| Formula | Space group | Method | Remark | Result |
|---|---|---|---|---|
| Ca2AuAg | Fm-3m | vdW-DF2 | - | unit cell volume 420.6 Å³; number of atoms in the cell 16 |
| Rb4K3Au3O2 | Immm | DFT (r2SCAN) | - | unit-cell volume (Z = 2) 795.8 Å³ |
| CaRu2ZrO6 | R32 | MACE-MPA-0 (machine-learned potential) | - | cell volume V (hexagonal axes, 30 atoms) 338.4 Å³ |
| Li₃Nb₂VCo₃Al₃ | Cc | hybrid DFT (HSE06) | - | unit cell volume (Z = 4) 611.1 Å³ |
| GeSe | Cmc2₁ | r2SCAN+D4 | - | unit cell volume (Z = 4) 185.8 Å³ |
| Dy₂ZnSb₄ | P4̄m2 | DFT (r2SCAN) | - | volume of the conventional unit cell (7 atoms) 183.1 Å³ |
| CrPdNi2 | F222 | MACE-MPA-0 (machine-learned potential) | - | conventional cell volume (16 atoms) 201.3 Å³; volume per atom 12.58 Å³ |
| Ba2CaB2O6 | C2/m | DFT (PBEsol) | - | unit-cell volume (Z = 2) 301.5 Å³; volume per atom 13.71 Å³ |
| Pd3Bi | Pmma | r2SCAN+rVV10 | - | volume of the conventional unit cell 272.0 Å³; number of formula units Z 4 |
| MgTi₄Co₅ | R3̄m | DFT (r2SCAN) | - | cell volume V (hexagonal axes) 398.1 Å³; number of atoms in the cell 30 |
| tetragonal BiOBr | P4/nmm | LAK | - | unit cell volume (6 atoms) 135.5 Å³; volume per atom 22.58 Å³ |
| MgHg₆Se₅Te₂ | R3m | DFT (PBEsol) | - | unit cell volume (hexagonal axes) 1266 Å³; number of formula units Z 3; volume per atom 30.14 Å³ |
| ZnFeO₂ | Pmmm | PET-OMat-S (machine-learned potential) | doubtful | unit cell volume 41.81 Å³; number of atoms in the cell 4; volume per atom 10.45 Å³ |
| La2CuGa | Pmmn | DFT (r2SCAN) | - | unit cell volume 198.8 Å³; number of formula units Z 2 |
| K₂Ag₂ThS₄ | C2/m | MS1 | - | unit-cell volume (18 atoms) 457.7 Å³ |
| Sr2NiO3F | I4mm | DFT (r2SCAN) | - | unit-cell volume (14 atoms) 183.8 Å³ |
| ZnS | P6₃mc | PET-OMat-S (machine-learned potential) | - | unit cell volume (Z = 16) 646.5 Å³ |
| KCe₂Br₆ | C2/m | r2SCAN+U | - | unit cell volume (Z = 2) 728.1 Å³; volume per atom 40.45 Å³ |
| SrBaHf₂O₆ | P4/mmm | MACE-MPA-0 (machine-learned potential) | - | unit cell volume (10 atoms) 145.2 Å³ |
| AgSbS2 | R-3m | MACE-MPA-0 (machine-learned potential) | - | cell volume (hexagonal axes) 262.0 Å³; number of atoms in the cell 12 |
| Li3MnV4O12 | P1 | r2SCAN+U | - | unit cell volume (Z = 1) 245.2 Å³; volume per atom 12.26 Å³ |
| CaSiF₆ | R3 | DFT (r2SCAN) | - | cell volume V (hexagonal axes) 307.0 Å³; number of formula units Z 3; volume per atom 12.79 Å³ |
| Ag₃Sn₄ | R3̄m | DFT (PBEsol) | - | unit cell volume (hexagonal axes) 492.5 Å³; number of formula units Z 3 |
| CuIn₄Sb₄S | R3m | PET-OMat-S (machine-learned potential) | - | conventional cell volume (hexagonal axes, Z = 3) 976.3 Å³; volume per atom 32.54 Å³ |